First-principles data

With r2SCAN, we obtain for gamma-B a hole effective mass along the c axis of 0.36 m₀, a m_h* (∥ a) of 0.77 m₀ and an effective mass of holes in the b direction of 1.5 m₀. When B (β-rhombohedral, R-3m) is measured, the hole mass is 1.8 m_e.
With r2SCAN, we obtain for BaH6F8 (P-62c) a hole effective mass along the c axis of 15 m₀.
With r2SCAN, we obtain for CuInAl4S8 (R3m) a m* of holes parallel to the (001) plane of 1.9 m₀ and a hole effective mass along the c axis of 3.5 m₀.
With r2SCAN+U, we obtain for La2NiO3F2 (Cccm) a hole effective mass along the c axis of 0.70 m₀ and a m_h* (∥ a) of 1.3 m₀.
With r2SCAN, we obtain for AgCuTiSe3 (P21/m) an effective mass of holes in the b direction of 0.18 m₀, a m_h at 5° to [100] of 0.90 m₀ and an effective mass of holes at 5° to the ab-plane normal of 4.5 m₀.
With r2SCAN+rVV10, we obtain for TlSrI3 (Cmcm) a m_h* (∥ a) of 2.0 m₀, an effective mass of holes in the b direction of 2.6 m₀ and a hole effective mass along the c axis of 4.0 m₀.
With r2SCAN+U+rVV10, we obtain for ZnMn5Cl12 (C2/m) a m_h* (∥ a) of 1.9 m₀ and an effective mass of holes in the b direction of 1.9 m₀.
Calculations on CsCrSn2Br8 (P-1) with r2SCAN+U+rVV10 yield a hole effective mass at 21° from the c axis of 1.1 m₀, a m_h at 18° to [100] of 3.2 m₀ and a hole effective mass m_h* at 13° from the b* axis of 9.8 m₀.
With r2SCAN, we obtain for LiRhF5 (C2/c) a hole effective mass along the c axis of 2.6 m₀.
Calculations on SrBiF5 (Pbcm) with r2SCAN yield a hole effective mass along the c axis of 3.4 m₀, an effective mass of holes in the b direction of 13 m₀ and a m_h* (∥ a) of 21 m₀.
With r2SCAN+rVV10, we obtain for C12H8Ag3N3O7 (P-1) a hole effective mass m_h* at 15° from the b* axis of 7.3 m₀, a hole eff. mass (20° from [101]) of 19 m₀ and a hole eff. mass (3° from [10−1]) of 25 m₀.
With r2SCAN, we obtain for Zn4O(AsO4)2 (P21/c) an effective mass of holes in the b direction of 1.1 m₀, a hole effective mass at 13° from the c axis of 19 m₀ and an effective mass of holes at 13° to the bc-plane normal of 26 m₀.